Simulation summary

crystal  symmetry  functional  vibrational contribution to the entropy at 50 K [J/(mol K)]  vibrational contribution to the entropy at 100 K [J/(mol K)]  vibrational contribution to the entropy at 200 K [J/(mol K)]  vibrational contribution to the entropy at 298 K [J/(mol K)]  vibrational contribution to the entropy at 600 K [J/(mol K)]  vibrational contribution to the entropy at 1000 K [J/(mol K)]
MnH2P2O7  C2/c  r²SCAN+U  12  47  116  176  318  448